DFT results

formula; space group; method; result
NaYSn2O6; P4/mmm; r2SCAN; "unit cell volume 128.4 Å³; number of formula units Z 1; volume per atom 12.84 Å³"
Hg4S3Se; P3m1; PBEsol; "volume of the unit cell 211.0 Å³; number of formula units Z 1"